Cr-Rh-Pb compound CrRh₂Pb (No. 139) by MACE-MPA-0 (machine-learned potential) → unit cell volume (Z = 2) 131.5 Å³
V-W-Be compound VW₂Be₃ (No. 194) by r2SCAN meta-GGA → unit cell volume 138.8 Å³, number of atoms in the cell 12
Cd4ZnHgS6 (P1) by r2SCAN meta-GGA → unit cell volume (Z = 1) 293.6 Å³, volume per atom 24.47 Å³
MgGa2Te4 (I-42m) by HSE06 hybrid DFT → unit cell volume 452.9 Å³, number of atoms in the cell 14
RuAl2 (P-3m1) by r2SCAN meta-GGA → unit cell volume (3 atoms) 44.26 Å³
erbium molybdenum oxide Er₂Mo₂O₇ (No. 88) by r²SCAN+U → unit cell volume 535.0 Å³, number of formula units Z 4
RuCo₂NiRhAl₅ (No. 38) by MACE-MPA-0 (machine-learned potential) → unit cell volume (20 atoms) 251.0 Å³
silver indium gallium oxide Ag₂InGaO₄ (No. 149) by DFT (PBEsol) → unit cell volume (24 atoms) 317.6 Å³
barium ruthenium germanide BaRu₂Ge₂ (No. 70) by PET-OMat-S (machine-learned potential) → unit cell volume (40 atoms) 882.3 Å³, volume per atom 22.06 Å³
Ba-Ca-Zn compound BaCaZn (No. 123) by DFT-LDA → unit cell volume (Z = 2) 189.3 Å³
Cd₆SSe₄Te (No. 156) by PET-OMat-S (machine-learned potential) → unit cell volume (Z = 1) 363.1 Å³
Ca7VN6 (Pbcn) by r2SCAN meta-GGA → unit cell volume 888.7 Å³, number of formula units Z 4
CsCl-type TiFe by HSE06+D3 → unit cell volume 27.22 Å³, number of formula units Z 1, volume per atom 13.61 Å³
W3MoSe6Te2 (P-6m2) by optB88-vdW → unit cell volume 273.9 Å³, number of formula units Z 1
RbO₃Br (No. 160) by MACE-MPA-0 (machine-learned potential) (remark: doubtful: it relaxed to a cell whose proportions differ from the given one's by over 8%) → unit cell volume (hexagonal axes) 307.0 Å³, number of atoms in the cell 15
KZnP (P-6m2) by r²SCAN+rVV10 → unit cell volume 71.55 Å³, number of atoms in the cell 3